Simulation summary

[r²SCAN+rVV10] Na6TlTe2 (P3m1): conventional cell volume (36 atoms) = 1116 Å³
[HSE] Ta2Zr4Si3C2 (C2): conventional cell volume = 370.9 Å³, number of atoms in the cell = 22
[r²SCAN] Er4CuS3 (Cmmm): conventional cell volume (16 atoms) = 331.7 Å³
[MACE-MPA-0 (machine-learned potential)] AlTiRu2 (P4/mmm): conventional cell volume = 56.42 Å³, number of atoms in the cell = 4
[PET-OMat-S (machine-learned potential)] zinc sulfide (ZnS) (P3m1): conventional cell volume = 404.1 Å³, number of atoms in the cell = 20
[r²SCAN] Ge7Si25 (P1): conventional cell volume = 661.1 Å³, number of atoms in the cell = 32, volume per atom = 20.66 Å³
[r²SCAN] NbGaPb2O6 (P4/mmm): conventional cell volume = 126.5 Å³, number of atoms in the cell = 10, volume per atom = 12.65 Å³
[r²SCAN+rVV10] CeLiBr5 (I-4): conventional cell volume = 444.6 Å³, number of formula units Z = 2
[r²SCAN] BiTh (Fm-3m): conventional cell volume (8 atoms) = 273.4 Å³
[r²SCAN] MnLa2BaN5 (I4/mcm): conventional cell volume (Z = 4) = 556.2 Å³
[r²SCAN+rVV10] AlGaGeSiAs2 (P3m1): conventional cell volume (12 atoms) = 265.8 Å³
[PBE+D3(BJ)] germanium nitride (Ge3N4) (I-43d): conventional cell volume (Z = 4) = 322.9 Å³, volume per atom = 11.53 Å³